Computed values

* ZnBa$_{2}$O$_{2}$Cl$_{2}$ [I4/mmm, no. 139]: r²SCAN volume of the conventional unit cell 285.0 Å³, number of formula units Z 2
* GaCsSe$_{3}$ [P2$_{1}$/c, no. 14]: r2SCAN+rVV10 volume of the conventional unit cell (20 atoms) 634.2 Å³, volume per atom 31.71 Å³
* Na3AgAu2C6 [C2/m]: MS-PBEl volume of the conventional unit cell 462.2 Å³, number of formula units Z 2
* SnMg$_{2}$Se$_{4}$ [I-4, no. 82]: HSE06+D3 volume of the conventional unit cell (Z = 2) 368.3 Å³, volume per atom 26.31 Å³
* 2H-GaCuO$_{2}$: r²SCAN volume of the conventional unit cell 87.10 Å³, number of formula units Z 2, volume per atom 10.89 Å³
* AuPdCa$_{2}$ [Amm2, no. 38]: r²SCAN volume of the conventional unit cell 194.1 Å³, number of formula units Z 2
* Ni$_{3}$Na$_{2}$O$_{5}$ [C2/m, no. 12]: r2SCAN+U volume of the conventional unit cell 586.2 Å³, number of formula units Z 6
* Pb2O3 [P21/c]: HSE volume of the conventional unit cell (Z = 4) 312.2 Å³
* AlBN$_{2}$ [Imm2, no. 44]: PET-MAD-S 1.6+D3(BJ) (machine-learned potential) volume of the conventional unit cell (32 atoms) 316.8 Å³
* In$_{3}$Ru [P4$_{2}$/mnm, no. 136]: PET-OMAD-S+D3(BJ) (machine-learned potential) volume of the conventional unit cell (16 atoms) 341.0 Å³
* Th3P4-type Nd$_{3}$Te$_{4}$: r2SCAN+rVV10 volume of the conventional unit cell 857.6 Å³, number of formula units Z 4
* Rb2ZnO2 [Ibam]: HSE volume of the conventional unit cell (20 atoms) 382.4 Å³
* PdPtCo$_{2}$ [Pmmm, no. 47]: EAM (force field) volume of the conventional unit cell (Z = 1) 51.86 Å³
* AuCu2Sn [Cmcm]: GGA-PBEsol volume of the conventional unit cell 247.6 Å³, number of atoms in the cell 16
* Hf$_{3}$BSe$_{3}$ [P2$_{1}$/m, no. 11]: GGA-PBEsol volume of the conventional unit cell (14 atoms) 270.1 Å³
* Sn$_{3}$Ge$_{3}$S$_{2}$Se$_{2}$Te$_{2}$ [Cm, no. 8]: SG4 volume of the conventional unit cell (24 atoms) 586.1 Å³